Calculated properties

Ca3Sb2 (P-3m1), T = 300 K by r2SCAN+rVV10 => lattice thermal conductivity along the a axis within a single 100 nm grain 1.3 W/m·K, grain-interior phonon thermal conductivity parallel to b at 100 nm grain size 1.3 W/m·K, grain-interior phonon thermal conductivity parallel to c at 100 nm grain size 1.8 W/m·K
PdSe (Fm-3m) by DFT-r2SCAN => DOS near EF (about ±0.2 eV) 0.546 states/eV per atom, mean magnitude of the group velocity on the Fermi surface 9.699 10⁵ m/s
HfZrFe10 (Pmmm) by DFT-r2SCAN => 5d-projected local density of states at the Fermi level per eV per hafnium atom 0.41, 4d-projected local density of states at the Fermi level per eV per zirconium atom 0.46, 3d-projected local density of states at the Fermi level per eV per iron atom 0.37
In3AsTe3 (Cm), electrons as charge carriers by r2SCAN with spin–orbit coupling (remark: The undoped crystal's own electrons and holes change the coefficient by 10 μV/K or more up to 10¹⁸ per cm³ at 300 K, up to 10¹⁹ at 600 K and up to 10¹⁹ at 900 K, and the second set's often at heavier doping and lower temperature too. Those values hang on the gap, and on giving electrons and holes the same relaxation time. r2SCAN usually makes a gap too narrow. HSE06 gives these bands a gap of 0.37 eV) => thermopower at 300 K for a doping level of 1e+18 cm⁻³ -145 μV K⁻¹, thermopower at 300 K for a doping level of 1e+19 cm⁻³ -61 μV K⁻¹
Sc3PdO (I4/mcm) by DFT-r2SCAN => mean Sc Bader volume 11.7 Å^3, mean Pd Bader volume 34.7 Å^3, mean O Bader volume 12.0 Å^3
Ba2Ca2Bi2Se (I4/mmm), electrons as charge carriers by HSE06 with spin–orbit coupling => maximum S²σ/τ at 300 K 2.6 ×10¹⁰ W/(m K² s)
NbS2 (R-3m), P = 1 GPa by DFT (LDA) => lowest Γ-point phonon frequency excluding acoustic modes (imaginary reported as negative) 237.3 cm-1
COSe (R3m), +4.5% biaxial strain in the (10-10) plane by SevenNet-l3i5+D3(BJ) (machine-learned potential) => cell volume per atom 28 Å^3/atom
Na3Ca2WO6 (C2/m) by r2SCAN+U shifted to the HSE06 gap => nb(589 nm) 1.89, n (λ = 589 nm, E nearly ⊥ ab) 1.94, n (λ = 589 nm, E at 9° to a) 2.05
AgCuCdGeSe4 (I-4), In on Cd's site, in the growth that favours it most by r2SCAN+rVV10 with HSE06 band edges => defect formation energy of the +1 charge state for EF at the valence band edge -0.16 eV, defect formation energy of the 0 charge state for EF at the valence band edge 0.65 eV
Ca3Mg2Cu (Cmcm) by DFT-r2SCAN => spin polarization at EF 3 %
MgCuP (Pnma), Al substitutional on Mg, at the chemical potential limit most favorable to the defect by r2SCAN with HSE06 band edges (remark: further charges may be stable) => defect formation enthalpy with the Fermi energy at midgap 1.31 eV
Y2Co3P4 (P-4m2) by DFT-r2SCAN => bare plasma frequency ωpl 3.21 eV, r.m.s. Fermi speed 4.02 ×10⁵ m/s, electrical resistivity times electron MFP 19.9 ×10⁻¹⁶ Ω m², minimum unscreened plasma frequency 3.07 eV, largest principal value of ωp 3.28 eV, resistivity–mean free path product along the best axis 19.0 ×10⁻¹⁶ Ω m²
Mg3CdTe4 (P-4m2) by r2SCAN+rVV10 and r2SCAN => conduction-band Fröhlich electron–phonon coupling constant 0.523, electron polaron binding energy Ep 15 meV, electron polaron mass 0.20 m_0, Fröhlich coupling constant α for holes 1.10, binding energy of the hole polaron 33 meV
CoAsO4 (C2/m) by r2SCAN+U+rVV10 => 44 component of the elastic stiffness tensor in Voigt notation 149 GPa, 55 component of the elastic stiffness tensor in Voigt notation 90.6 GPa, 66 component of the elastic stiffness tensor in Voigt notation 58.2 GPa, 15 component of the elastic stiffness tensor in Voigt notation -38.8 GPa, 25 component of the elastic stiffness tensor in Voigt notation -35.1 GPa, 35 component of the elastic stiffness tensor in Voigt notation -146 GPa
Sc2Ni4Pd2B (P4/mmm) by DFT-r2SCAN => 3d-projected local density of states at the Fermi level per eV per scandium atom 0.25, 3d-projected local density of states at the Fermi level per eV per nickel atom 0.64, 4d-projected local density of states at the Fermi level per eV per palladium atom 0.17, 2p-projected local density of states at the Fermi level per eV per boron atom 0.60
NiGe2 (Pnnm) by RPA@r2SCAN => formation energy per atom -0.1 eV per atom
La2PdAu3Si4 (P-4m2) by DFT-r2SCAN => mean imaginary part of the interband dielectric function from 800 to 2500 nm 25
Hf5Co2 (C2/c) by DFT-r2SCAN => magnetization M 0.0 μB/atom
BaIrPd2In4 (R-3m) by DFT-r2SCAN => R at λ = 450 nm 33 %, R at λ = 550 nm 51 %, R at λ = 633 nm 58 %, R at λ = 650 nm 59 %
ZrSiO4, interstitial Al (Al_i) diffusion, zircon-type, q=+3 by DFT-HSE06 (remark: this method missed its lab check) => E_mig for diffusion along [0 0 1] 0.51 eV
Na2CoPt2O6 (C2/m) by r2SCAN+U => energy above the hull (EAH) 0.0 meV/atom, density 7.44 g/cm3, DFT+SOC formation energy -1.254 eV per atom
Y2Ni4GeAs3 (P-4m2) by DFT-r2SCAN => ε′(633 nm) 2.3, Im(ε) at 633 nm 16
Ga(010)/W2B(101) (CuAl2 type) by r2SCAN+rVV10 => work of separation 3.61 J/m2, adhesion energy Wad (capped at twice the metal's surface energy) 2.64 J/m2, contact angle θ 0 degrees, interface distance d_int 1.38 angstrom